Simulation summary

compound & symmetry & theory & result \\
\hline
Ti$_{2}$RhZn & P4/mmm, tetragonal & r²SCAN & unit cell volume (Z = 1) 59.92 Å³ \\
Sc$_{3}$Ni$_{2}$CuGa$_{3}$ & P$\bar{6}$2m, hexagonal & r²SCAN & unit cell volume (9 atoms) 140.0 Å³ \\
NiBaO2 & P3121, trigonal & r2SCAN+U & unit cell volume (12 atoms) 199.7 Å³ \\
Cd$_{4}$TeS$_{3}$ & P$\bar{4}$3m, cubic & CHGNet 0.3.0+D3(BJ) (machine-learned potential) & unit cell volume 219.9 Å³; number of formula units Z 1 \\
InGaTe$_{2}$ & R3m, rhombohedral & HSE06+D3 & unit cell volume (hexagonal axes) 373.7 Å³; number of formula units Z 3 \\
Hf$_{2}$RuNi & P4/mmm, tetragonal & GGA-PBEsol & unit cell volume (4 atoms) 64.05 Å³ \\
CsGaO2 & Cmce & r²SCAN & unit cell volume (32 atoms) 616.6 Å³ \\
Ga3As2Sb & I-4m2 & AM05 & unit cell volume (Z = 2) 296.3 Å³ \\
antifluorite copper(I) telluride & - & r2SCAN+D4 & unit cell volume 225.5 Å³; number of formula units Z 4 \\
Au5Ag2 & R-3m & PET-OMAD-S (machine-learned potential) & unit cell volume (hexagonal axes) 353.5 Å³; number of atoms in the cell 21; volume per atom 16.83 Å³ \\
VRh$_{3}$ & Pm$\bar{3}$m, cubic & GGA-PBEsol & unit cell volume 52.97 Å³; number of atoms in the cell 4 \\
CdZn$_{2}$Se$_{3}$ & Cmc2$_{1}$, orthorhombic & r2SCAN+rVV10 & unit cell volume (24 atoms) 582.0 Å³; volume per atom 24.25 Å³ \\
Ca4SbBr5 & Cmmm & r2SCAN+rVV10 & unit cell volume 646.8 Å³; number of atoms in the cell 20 \\
La$_{2}$CuFeO$_{6}$ & R$\bar{3}$, rhombohedral & HSE06 & unit cell volume (hexagonal axes, Z = 3) 351.3 Å³ \\
Ca$_{2}$Rh$_{3}$In & R$\bar{3}$m, rhombohedral & MS-B86bl & unit cell volume (hexagonal axes) 349.4 Å³; number of formula units Z 3 \\
Nb$_{3}$N & Pnma, orthorhombic & r²SCAN & unit cell volume 241.9 Å³; number of formula units Z 4 \\